Pd4AgAu3Zn2 (space group Amm2, orthorhombic)
functional: r²SCAN
volume of the unit cell: 310.2 Å³
number of formula units Z: 2

HfIrSi (space group Pnma, orthorhombic)
functional: r²SCAN
volume of the unit cell (12 atoms): 188.2 Å³

Rb4CaCd3Cl12 (space group Im-3m)
functional: LDA
volume of the unit cell: 1075 Å³
number of formula units Z: 2

TiGe (space group Pnma)
functional: r²SCAN
volume of the unit cell: 127.5 Å³
number of formula units Z: 4

NiCd4 (space group I4/mmm, tetragonal)
functional: PBEsol
volume of the unit cell: 212.9 Å³
number of formula units Z: 2

Mg2GdPt9 (space group R-3m, rhombohedral)
functional: OFR2
volume of the unit cell (hexagonal axes, Z = 3): 626.1 Å³
volume per atom: 17.39 Å³

RhAsTe (space group Pca21)
functional: N12
volume of the unit cell (Z = 4): 230.3 Å³

Nb5CrMn6 (space group Immm)
functional: PBEsol
volume of the unit cell: 321.9 Å³
number of formula units Z: 2

RhCu6Au2 (space group P6/mmm, hexagonal)
functional: r²SCAN
volume of the unit cell: 119.2 Å³
number of atoms in the cell: 9
volume per atom: 13.25 Å³

Tl3Ba2UTe6 (space group C2/m, monoclinic)
functional: r2SCAN+rVV10
volume of the unit cell (24 atoms): 932.2 Å³

BeZnSe2 (space group R3m)
functional: TM
remark: doubtful: the cell isn't fully relaxed
volume of the unit cell (hexagonal axes, 12 atoms): 235.2 Å³

RhIn2 (space group I4/mcm)
functional: HSE06
volume of the unit cell: 241.7 Å³
number of atoms in the cell: 12
volume per atom: 20.14 Å³

Sc2SiTe (space group R-3m, rhombohedral)
functional: r2SCAN+rVV10
volume of the unit cell (hexagonal axes, 12 atoms): 275.0 Å³
volume per atom: 22.92 Å³

VFeP2 (space group P63/mmc, hexagonal)
functional: r²SCAN
volume of the unit cell: 102.9 Å³
number of atoms in the cell: 8

CaTaNb2O6 (space group Amm2, orthorhombic)
functional: PBE
volume of the unit cell (20 atoms): 256.4 Å³
volume per atom: 12.82 Å³

MgCd4O5 (space group Cm)
functional: AM05
volume of the unit cell (20 atoms): 310.8 Å³
volume per atom: 15.54 Å³